Simulation summary

With r2SCAN, we obtain for ErNiZnSi<sub>2</sub> (I-4m2, no. 119) a cell volume V of 153.6 Å³ and a number of atoms in the cell of 10.

Calculations on Cs<sub>2</sub>TlRhF<sub>6</sub> (Fm-3m, no. 225) with HSE06 yield a cell volume V of 807.4 Å³ and a number of atoms in the cell of 40.